First-principles data

Task: estimate the AFQMC on cohesion (with the RPA's size correction) result for K2TeBr4 in I4/mmm.
Answer: cohesive energy by AFQMC 2.685 eV per atom and share of the cohesive energy that comes from correlation 42 %